Simulation summary

Formula, Space group, Method, Result
AuCu5Ga2, #139, DFT (PBEsol), cell volume 206.3 Å³; number of formula units Z 2
PtPdSi, P-62m, DFT (PBEsol), cell volume 127.7 Å³; number of atoms in the cell 9; volume per atom 14.19 Å³
CaO10Pb4Sr, #1, MACE-MPA-0 (machine-learned potential), cell volume 251.4 Å³; number of formula units Z 1
AcI3, #63, r2SCAN+rVV10, cell volume (16 atoms) 659.5 Å³
C4GdY, #65, DFT (PBEsol), cell volume 164.4 Å³; number of atoms in the cell 12
alpha-AlNaO2, -, DFT (r2SCAN), cell volume (hexagonal axes) 112.7 Å³; number of formula units Z 3
Bi5Ir2O12, #12, DFT (r2SCAN), cell volume (Z = 2) 551.3 Å³
O7Sc2Sr3, #139, DFT (r2SCAN), cell volume (24 atoms) 349.8 Å³
GeHfO4, #65, SevenNet-0 (machine-learned potential), cell volume (12 atoms) 134.4 Å³; volume per atom 11.20 Å³
Au4Sc4SeTe7, #160, DFT (PBEsol), cell volume (hexagonal axes) 1259 Å³; number of formula units Z 3
Sc5Ag4Si, P4/mmm, DFT (PBEsol), cell volume (10 atoms) 189.5 Å³; volume per atom 18.95 Å³
Sc4PdGa3, P4/mmm, DFT (r2SCAN), cell volume (8 atoms) 147.7 Å³
Ag2TaNbO6, R3, DFT (PBEsol), cell volume (hexagonal axes) 359.5 Å³; number of atoms in the cell 30; volume per atom 11.98 Å³
Ga4GeSi3Te4, #8, r2SCAN+rVV10, cell volume (24 atoms) 644.5 Å³
MoRu2Ti3, #123, r2SCAN+SOC, cell volume (6 atoms) 89.06 Å³
Cd6SeTe5, #156, DFT (r2SCAN), cell volume 411.2 Å³; number of formula units Z 1; volume per atom 34.27 Å³
F6HLu2Na, #12, hybrid DFT (HSE06), cell volume 1018 Å³; number of atoms in the cell 80; volume per atom 12.72 Å³
S3Se3V2Zr, #156, HSE06+D3(BJ), cell volume (9 atoms) 173.2 Å³; volume per atom 19.25 Å³
Ni5Sn, #65, MACE-MPA-0 (machine-learned potential), cell volume (Z = 2) 147.1 Å³
Gd2PdSb4, #115, DFT (r2SCAN), cell volume (7 atoms) 185.1 Å³; volume per atom 26.44 Å³
BaBi2O4, #12, DFT (PBEsol), cell volume 283.1 Å³; number of atoms in the cell 14
ordered Al0.5In0.5Sb, #115, PBE+D4, cell volume (4 atoms) 127.3 Å³
BiIn, #216, DFT (PBE), cell volume 322.5 Å³; number of atoms in the cell 8
GeIr2SiZr2, #31, hybrid DFT (HSE06), cell volume 195.0 Å³; number of formula units Z 2